Computed values

(10-10) AlV2C MAX phase surface (P63/mmc), Al (out of V2Al) termination above 2 V (out of V2Al) and 2 C; r2SCAN meta-GGA; surface energy: 2.31 J/m²
Mn2FeCuN (P4/mmm), (111) surface; r2SCAN meta-GGA; surface energy: 1.90 J/m²